DFT results

Q: What does DFT-r2SCAN give for ScCuGe [P63mc]?
A: The density of states at the Fermi energy is 0.12 per eV per atom.

Task: estimate the DFT-r2SCAN result for K3TaO4 [Fmm2].
Answer: distance to the convex hull 37 meV atom⁻¹, E_coh 5.16 eV per atom, density 4.03 g/cm3 and formation energy per atom including spin-orbit coupling -2.421 eV per atom

Task: estimate the DFT-r2SCAN result for K3H2 [P-3m1].
Answer: E_form -0.18 eV per atom

Task: estimate the r2SCAN+U and HSE06 result for weberite-type Na2NiAlF7.
Answer: vibrational frequency with the highest IR intensity 615 1/cm, absolute infrared intensity of the most intense band 506 km/mol, total infrared intensity 2629 km/mol and wavenumber of the highest-lying longitudinal polar phonon 713 1/cm